{"formula": "ordered Pb2CdSe2.5Te0.5", "sg": "P-3m1", "xc": "r2SCAN meta-GGA", "unit cell volume (12 atoms) [Å³]": 336.6}